Calculated properties

PET-OMat-S (machine-learned potential) predicts that Cu3Mg2Ca (space group P4/mmm) has a bulk modulus B_0 of 54 GPa. r²SCAN+rVV10 gives P63mc GaN(11-20) on I41/amd TiO2(101), fit 2 a W_sep of 0.875 J m⁻², a shortest interatomic distance across the interface of 1.92 Å and a potential step due to the interface dipole of 0.187 eV. r²SCAN+rVV10 gives R-3m Sb2Te3(0001) on F-43m BN(110) a W_sep of 0.357 J m⁻², a shortest interatomic distance across the interface of 3.36 Å and a potential step due to the interface dipole of -0.162 eV. r²SCAN+D3(BJ)-ATM gives the (11-20) surface of Nb2ZrHfN4 (space group P3m1) (film thickness 4.6 Å) an electron work function of 3.9 eV. HSE06 hybrid DFT gives the tantalum–vacancy complex (Ta_Zr–v_Zr) in monoclinic ZrO2 (space group P21/c) (remark: the host may rearrange around Ta_Zr–v_Zr(+1); shallow levels aren't counted) a max. stable charge state of 1 e. r²SCAN+U predicts that MgCuBa2Sb2F14 (space group P-1) has a cell volume per atom of 15 Å³/atom. HSE06 hybrid DFT predicts that the magnesium–sulfur complex (Mg_Zn–S_O) in ZnO has an E_bind (positive means attraction) for (Mg_Zn–S_O)[0] formed from Mg_Zn[0] + S_O[0] of -0.31 eV. r²SCAN+rVV10 shifted to the HSE06 gap predicts that LiHI3 (space group P-1) has a calculated absorption threshold measured from the band-gap energy of 0.27 eV, an E_onset (direct absorption, α = 10/μm) of 2.90 eV, a direct optical absorption coefficient α at λ = 589 nm of 0.00 per μm and a photovoltaic efficiency limit of a 0.5 μm film from direct optical transitions of 7.0 %. DFT-LDA gives MoWU4 (space group P6/mmm) a net magnetization of 0.0 μB per atom. r2SCAN meta-GGA gives Al2Cu9Zr3 (space group Immm) an average volume of zirconium atoms by Bader partitioning of 14.6 Å^3, an average volume of copper atoms by Bader partitioning of 15.7 Å^3 and an average volume of aluminum atoms by Bader partitioning of 8.9 Å^3. PBEsol+D3(BJ) predicts that GaAlCuLiSe4 (space group Ama2) has a hole eff. mass (directional harmonic avg.) of 0.268 m_e. PBEsol+D3(BJ) gives In4TeSe2S (space group Pm) (remark: doubtful: it includes the strain energy of another functional's geometry) an enthalpy of formation of -0.4 eV per atom. r²SCAN+rVV10 predicts that Cr2AsTe6 (space group P-31m) has a DOS at E_F with SOC of 0.38 per eV per atom. r2SCAN meta-GGA predicts that the (11-21) surface of Zr3Hf (space group P63/mmc) (remark: on (11−21), with the saddle 0.98 eV below the gas) has a r2SCAN E_act for surface dissociation of H2O (gas-phase initial state) of 0.00 eV. r²SCAN+rVV10 predicts that the Bi (0001)–MoTe2 monolayer interface has an unrelaxed separation energy per unit area of 0.302 J m⁻², an interfacial spacing of 3.433 Å, a work function Φ of the contact of 4.219 eV and a vacuum level (VL) shift due to the added sheet of -0.195 eV. r2SCAN meta-GGA gives Cu2As2O7 (space group C2/c) an rms displacement u_rms of Cu along [100] at T = 298 K of 0.120 Å, an rms displacement of Cu along the b axis at 298 K of 0.073 Å, an rms displacement of Cu along c at 298 K of 0.110 Å, an rms displacement u_rms of As along [100] at T = 298 K of 0.093 Å, an rms displacement of As along the b axis at 298 K of 0.077 Å and an rms displacement of As along c at 298 K of 0.084 Å.